## GdRhP (space group I41md)
DFT-PBEsol results
unit cell volume: 220.1 Å³
number of atoms in the cell: 12

## K2PbF6 (space group P-3m1)
DFT-HSE06 results
conventional cell volume: 150.9 Å³
number of formula units Z: 1
volume per atom: 16.76 Å³

## Al (space group Fm-3m)
PBEsol, at 300 K with vibrations, on the crystal relaxed again in that results
unit-cell volume (4 atoms): 66.12 Å³

## CuNi5Te8 (space group F-43m)
DFT-r2SCAN results
unit cell volume (Z = 4): 1236 Å³
volume per atom: 22.07 Å³

## TaGeSi (space group P3212)
DFT-PBEsol results
cell volume V (Z = 3): 135.9 Å³

## HfTi2TaNbC4N (space group Imm2)
DFT-r2SCAN results
volume of the conventional unit cell: 218.8 Å³
number of atoms in the cell: 20

## NaTiO(PO4) (space group P21/c)
DFT-r2SCAN results
volume of the unit cell: 360.6 Å³
number of atoms in the cell: 32

## Co2AlSi2 (space group P-3m1)
MACE-MPA-0 (machine-learned potential) results
cell volume V (Z = 1): 62.06 Å³
volume per atom: 12.41 Å³